Calculated properties

We ran DFT (r2SCAN) on amorphous Fe80B12Nb8 (remark: a learned potential made the glass; this method failed its lab check) and found that its vibrational contribution to the thermal conductivity at 300 K is 0.86 W/mK. We ran DFT (r2SCAN) on glassy Co₀.₇₆B₀.₂₄ (remark: a learned potential made the glass; this method failed its lab check) and found that its vibrational contribution to the thermal conductivity at 300 K is 0.93 W/mK.